Calculated properties

| Crystal | Space group | Functional | Result |
|---|---|---|---|
| cobalt digermanide | I4/mcm, No. 140 | r²SCAN | conventional cell volume 164.0 Å³; number of formula units Z 4 |
| Zn<sub>2</sub>Cd<sub>2</sub>S<sub>2</sub>TeSe | P4/mmm, No. 123 | r²SCAN | conventional cell volume 170.4 Å³; number of atoms in the cell 8 |
| AlGa<sub>3</sub>Se<sub>6</sub> | Cm, No. 8 | HSE | conventional cell volume 567.7 Å³; number of formula units Z 2; volume per atom 28.38 Å³ |
| CdHg<sub>4</sub>S<sub>5</sub> | R3m, No. 160 | SevenNet-0 (machine-learned potential) | conventional cell volume (hexagonal axes) 808.9 Å³; number of formula units Z 3 |
| Hf<sub>3</sub>As<sub>4</sub> | I-43d, No. 220 | r²SCAN | conventional cell volume (28 atoms) 533.2 Å³ |
| Y5Sn3 | P63/mcm | GGA-PBE | conventional cell volume (16 atoms) 459.0 Å³ |
| Rb5ZnGeBr3 | P21/m | r²SCAN | conventional cell volume (80 atoms) 3144 Å³ |
| Tl<sub>2</sub>PbCr<sub>2</sub>O<sub>8</sub> | R-3m, No. 166 | r²SCAN | conventional cell volume (hexagonal axes) 621.3 Å³; number of atoms in the cell 39 |
| AuH | P6<sub>3</sub>mc, No. 186 | PBEsol+D3(BJ) | conventional cell volume 42.99 Å³; number of atoms in the cell 4; volume per atom 10.75 Å³ |
| Pt5ZnAs | P4/mmm | r²SCAN | conventional cell volume 109.7 Å³; number of atoms in the cell 7 |
| Pb<sub>2</sub>TiSnO<sub>6</sub> | P4/mmm, No. 123 | SevenNet-l3i5 (machine-learned potential) | conventional cell volume 133.0 Å³; number of atoms in the cell 10 |
| YSc<sub>2</sub>GaC | P4/mmm, No. 123 | r²SCAN | conventional cell volume 97.64 Å³; number of atoms in the cell 5; volume per atom 19.53 Å³ |